## half-Heusler MgPdSb in #216
r2SCAN results
lowest principal plasma energy: 6.27 eV
solar absorptivity of a planar surface: 36 %
T$_{vis}$ (daylight, 200 nm thick film): 12 %

## RbTcO$_{3}$ (rubidium technetium oxide) in #221
r2SCAN results
lowest principal plasma energy: 3.88 eV
solar absorptivity of a planar surface: 50 %
visible light transmittance of a 20 nm thick film: 72 %

## rock-salt SnSb in #225
r2SCAN results
lowest principal plasma energy: 8.68 eV
solar absorptivity of a planar surface: 16 %
plasmonic quality factor −ε$_{1}$/ε$_{2}$ at 633 nm: 1.35
reflectivity R(λ = 633 nm): 83 %
T$_{vis}$ (daylight, 10 nm thick film): 14 %

## Na$_{2}$AlO$_{2}$ (sodium aluminum oxide) in #166, wavelength: 633, thickness: 10
PBEsol results
lowest principal plasma energy: 0.22 eV
median-to-maximum ratio of the plasma frequencies along the three principal axes: 1
width of the transparency window above the lowest plasmon: 4.54 eV
reflectivity R(λ = 633 nm): 66 %
plasmonic quality factor −ε$_{1}$/ε$_{2}$ at 633 nm: 0.00
L* value: 83

## Dy2Sc3S6 in C2/m
r2SCAN results
lowest principal plasma energy: 3.89 eV
solar absorptivity of a planar surface: 53 %
T$_{vis}$ (daylight, 200 nm thick film): 8 %
median-to-maximum ratio of the plasma frequencies along the three principal axes: 0.89

## NaCaIn$_{2}$Se$_{4}$ (sodium calcium indium selenide) in #119
r²SCAN+rVV10 results
lowest principal plasma energy: 1.49 eV
solar absorptivity of a planar surface: 68 %
plasmonic quality factor −ε$_{1}$/ε$_{2}$ at 633 nm: 0.00
reflectivity R(λ = 633 nm): 25 %

## Pt$_{6}$In$_{2}$B (platinum indium boride) in #225, wavelength: 633, thickness: 10
PBEsol results
lowest principal plasma energy: 3.45 eV
reflectivity R(λ = 633 nm): 65 %
plasmonic quality factor −ε$_{1}$/ε$_{2}$ at 633 nm: 0.32
L* value: 82
colour coordinate a*: 1
b* component in CIE L*a*b* color space: 6

## CaRh$_{6}$P$_{4}$ (calcium rhodium phosphide) in #187, wavelength: 633, thickness: 10
r2SCAN results
lowest principal plasma energy: 2.85 eV

## NaTe$_{3}$ (sodium telluride) in #63
r²SCAN+rVV10 results
lowest principal plasma energy: 0.70 eV
solar absorptivity of a planar surface: 31 %
plasmonic quality factor −ε$_{1}$/ε$_{2}$ at 633 nm: 10.19
reflectivity R(λ = 633 nm): 68 %

## intermetallic Au$_{4}$Sn$_{5}$ in #160, wavelength: 633, thickness: 10
PBEsol results
lowest principal plasma energy: 6.16 eV
median-to-maximum ratio of the plasma frequencies along the three principal axes: 1
reflectivity R(λ = 633 nm): 81 %
plasmonic quality factor −ε$_{1}$/ε$_{2}$ at 633 nm: 1.29
L* value: 92
colour coordinate a*: -1

## intermetallic Pd$_{2}$Sn in #194, wavelength: 633, thickness: 10
PBE results
lowest principal plasma energy: 4.84 eV
reflectivity R(λ = 633 nm): 51 %
plasmonic quality factor −ε$_{1}$/ε$_{2}$ at 633 nm: 0.23
L* value: 76
colour coordinate a*: -1
b* component in CIE L*a*b* color space: 5

## CaYS2 in R-3m
r2SCAN results
lowest principal plasma energy: 3.89 eV
solar absorptivity of a planar surface: 46 %
plasmonic quality factor −ε$_{1}$/ε$_{2}$ at 633 nm: 1.15
reflectivity R(λ = 633 nm): 57 %
T$_{vis}$ (daylight, 10 nm thick film): 89 %
polarization contrast in reflectance at 633 nm: 32 points